First-principles data

r²SCAN+rVV10 predicts that C<sub>15</sub>H<sub>16</sub>O<sub>2</sub>S (space group P-1) has a unit cell volume of 612.7 Å³ and a number of formula units Z of 2.